Computed values

1. Mg2Au2Ga (Immm): BEEF-vdW unit-cell volume (Z = 2) 198.1 Å³, volume per atom 19.81 Å³
2. TiRh3 (Pm-3m): LAK unit cell volume 58.61 Å³, number of atoms in the cell 4, volume per atom 14.65 Å³
3. Bi4HgSeS6 (C2/m): r2SCAN+rVV10 conventional cell volume 619.9 Å³, number of atoms in the cell 24
4. Zr3C2Bi (P63/mmc): r2SCAN+rVV10 unit cell volume 200.6 Å³, number of formula units Z 2, volume per atom 16.72 Å³
5. Pd4CdGa (P1): r2SCAN+D3(BJ) cell volume V (6 atoms) 91.84 Å³, volume per atom 15.31 Å³
6. KTaF6 (Fm-3m): GGA-PBEsol cell volume 755.9 Å³, number of atoms in the cell 32, volume per atom 23.62 Å³
7. Ta2WMo2C5 (P3m1): r²SCAN unit cell volume (10 atoms) 108.0 Å³, volume per atom 10.80 Å³
8. LaHfBiO6 (P312): GGA-PBEsol volume of the conventional unit cell (9 atoms) 134.4 Å³